Simulation summary

According to GFN1-xTB (tight binding), Cu2MgCl4 [Aem2, No. 39] has a volume of the conventional unit cell of 646.2 Å³ and a number of formula units Z of 4.
According to PBE, Si9H [P-3m1] has a conventional cell volume of 406.2 Å³ and a number of atoms in the cell of 20.
According to r²SCAN, Ge2IrO6 [C2/c, No. 15] has a unit cell volume of 446.4 Å³ and a number of atoms in the cell of 36.
At the PBEsol level, CsCdSb [P63mc] shows a cell volume (Z = 2) of 261.2 Å³.
At the PBEsol level, In3GaTe4 [P-1, No. 2] shows a cell volume V of 224.4 Å³ and a number of atoms in the cell of 8.
According to r²SCAN, CaMgGe3 [Pmn21] has a unit cell volume of 245.3 Å³ and a number of atoms in the cell of 10.
According to PBEsol, Y2HfN [Immm, No. 71] has a unit-cell volume of 170.3 Å³ and a number of formula units Z of 2.
According to r²SCAN, Cs3PaU2O9 [P-3m1, No. 164] has a conventional cell volume (15 atoms) of 255.6 Å³.